DFT results

Task: estimate the r²SCAN+rVV10 result for rutile hafnium oxide.
Answer: volume of the unit cell (Z = 2) 74.00 Å³

Task: estimate the PBEsol result for Ga4NiEr (Cmcm).
Answer: volume of the unit cell (Z = 4) 390.2 Å³

Q: What does r²SCAN+U+rVV10 give for Mn2FeCl6 (Pnnm)?
A: The volume of the unit cell (Z = 2) is 387.9 Å³.

Task: estimate the r2SCAN result for Ca4Sr2Te3Se3 (C2/m).
Answer: volume of the unit cell 743.2 Å³ and number of formula units Z 2

Q: What does PET-OMAD-S (machine-learned potential) give for In2VAsO8 (Amm2)?
A: The volume of the unit cell is 323.7 Å³ and the number of formula units Z is 2.

Q: What does MACE-MPA-0 (a learned potential that was trained on PBE), at its own relaxed structure and not DFT's give for Fe2P-type Pd2Ge?
A: The volume of the unit cell (Z = 3) is 139.3 Å³ and the volume per atom is 15.48 Å³.

Q: What does r2SCAN give for tetragonal CsO2 (I4/mmm)?
A: The volume of the unit cell (6 atoms) is 144.5 Å³.

Task: estimate the r²SCAN+D4 result for MgCdSeTe (Cc).
Answer: volume of the unit cell 487.4 Å³ and number of atoms in the cell 16